Computed values

According to r2SCAN+U, a (101̄4)-oriented La₂ZnNiO₆ surface in R3̄ has an energy of adsorption E_ad of H bound to an anion of -2.56 eV.

At the r2SCAN+U level, the (010) surface of Li2CuW2O8 in P-1 (on: anion) shows an energy of adsorption E_ad of H bound to an anion of -1.26 eV.